First-principles data

[GGA-PBEsol] GaZn₃La (I4mm, No. 107): magnetic moment per formula unit = 0.00 μB